First-principles data

## Fr2ScTlBr6 (space group No. 225), neutral point defect Tl_i, supercell of 30 atoms
DFT-r2SCAN results
largest shift of a host atom: 0.827 Å

## CuNi5Te8 (space group No. 119), neutral point defect N_i, supercell of 28 atoms
DFT-r2SCAN results
largest shift of a host atom: 0.430 Å

## La6RhSb2 (space group P31m), neutral N interstitial, 27-atom cell
DFT-r2SCAN results
largest shift of a host atom: 0.841 Å

## CdHg5Te6 (space group No. 1), neutral point defect H_i, supercell of 24 atoms
DFT-r2SCAN results
largest shift of a host atom: 0.684 Å

## BaSr2Mn2Si4O14 (space group No. 5), neutral point defect Vac_Mn (10-fold site), supercell of 46 atoms
DFT-HSE06 results
largest shift of a host atom: 0.348 Å

## SrB2MnO6 (space group No. 148), neutral point defect Mn_i, supercell of 40 atoms
DFT-r2SCAN results
largest shift of a host atom: 0.491 Å

## Ba2Pd4Zn3Ga (space group P-4m2), neutral Ga interstitial, 30-atom cell
DFT-r2SCAN results
remark: doubtful: a reported test of magnetic order or of stability may not show what is said of it
largest shift of a host atom: 1.094 Å

## NaBaNb2O6 (space group No. 65), neutral point defect O_i, supercell of 30 atoms
DFT-r2SCAN results
largest shift of a host atom: 1.075 Å

## BaCaN4 (space group No. 5), neutral point defect Ca_i, supercell of 24 atoms
DFT-r2SCAN results
largest shift of a host atom: 0.731 Å